Calculated properties

HfO2 [P4_2/nmc, no. 137], p-type transport; r²SCAN+SOC; max. power factor/τ (T = 300 K) 57 ×10¹⁰ W/(m K² s); max. power factor/τ (T = 600 K) 96 ×10¹⁰ W/(m K² s); max. power factor/τ (T = 900 K) 120 ×10¹⁰ W/(m K² s)
CaSn2S3 [I4/mmm], holes; r²SCAN+SOC (remark: The undoped crystal's own electrons and holes change the coefficient by 10 μV/K or more up to 10¹⁹ per cm³ at 600 K and up to 10¹⁹ at 900 K, and the second set's often at heavier doping and lower temperature too. Those values hang on the gap, and on giving electrons and holes the same relaxation time. r2SCAN usually makes a gap too narrow. HSE06 gives these bands a gap of 0.47 eV); (PF/τ)_max (900 K, abs(S) ≥ 100 μV/K) 42 ×10¹⁰ W/(m K² s)
Cs2Te5 [Cmcm, no. 63], p-type transport; HSE06+SOC; (PF/τ)_max (300 K, abs(S) ≥ 100 μV/K) 3.2 ×10¹⁰ W/(m K² s)
NbLa3O7 [Cmcm, no. 63], CB electrons; HSE06+SOC; max. power factor/τ (T = 300 K) 15 ×10¹⁰ W/(m K² s); max. power factor/τ (T = 600 K) 24 ×10¹⁰ W/(m K² s); max. power factor/τ (T = 900 K) 33 ×10¹⁰ W/(m K² s)
RhAgF4 [P2_1/c, no. 14], CB electrons; HSE06+SOC; max. power factor/τ (T = 300 K) 9.3 ×10¹⁰ W/(m K² s); max. power factor/τ (T = 600 K) 19 ×10¹⁰ W/(m K² s); max. power factor/τ (T = 900 K) 29 ×10¹⁰ W/(m K² s)
TaLi6KO6 [R-3m, no. 166], p-type transport; HSE06+SOC; (PF/τ)_max (300 K, abs(S) ≥ 100 μV/K) 6.1 ×10¹⁰ W/(m K² s)
ZnCa5O6 [C2/m, no. 12], p-type transport; HSE06+SOC; max. power factor/τ (T = 300 K) 28 ×10¹⁰ W/(m K² s); max. power factor/τ (T = 600 K) 37 ×10¹⁰ W/(m K² s); max. power factor/τ (T = 900 K) 39 ×10¹⁰ W/(m K² s)
Mg2CaAs2 [P-3m1, no. 164], CB electrons; HSE06+SOC; max. power factor/τ (T = 300 K) 21 ×10¹⁰ W/(m K² s); max. power factor/τ (T = 600 K) 50 ×10¹⁰ W/(m K² s); max. power factor/τ (T = 900 K) 81 ×10¹⁰ W/(m K² s)
Li3B7O12 [P-1, no. 2], CB electrons; HSE06+SOC; max. power factor/τ (T = 300 K) 3.6 ×10¹⁰ W/(m K² s); max. power factor/τ (T = 600 K) 9.7 ×10¹⁰ W/(m K² s); max. power factor/τ (T = 900 K) 16 ×10¹⁰ W/(m K² s)
BaSeO4 [Pnma], electrons; r²SCAN+SOC; max. power factor/τ (T = 300 K) 3.0 ×10¹⁰ W/(m K² s); max. power factor/τ (T = 600 K) 8.1 ×10¹⁰ W/(m K² s); max. power factor/τ (T = 900 K) 14 ×10¹⁰ W/(m K² s)
Cs2HgO2 [I4/mmm], electrons; r²SCAN+SOC; max. power factor/τ (T = 300 K) 24 ×10¹⁰ W/(m K² s); max. power factor/τ (T = 600 K) 57 ×10¹⁰ W/(m K² s); max. power factor/τ (T = 900 K) 74 ×10¹⁰ W/(m K² s)
hexagonal LaBr3 [P6_3/m, no. 176], p-type transport; HSE06+SOC; max. power factor/τ (T = 300 K) 9.5 ×10¹⁰ W/(m K² s); max. power factor/τ (T = 600 K) 20 ×10¹⁰ W/(m K² s); max. power factor/τ (T = 900 K) 25 ×10¹⁰ W/(m K² s)